Calculated properties

AuCu₂ (Cmcm) by BEEF-vdW (remark: doubtful: it includes the strain energy of another functional's geometry) => E_f 0.00 eV/atom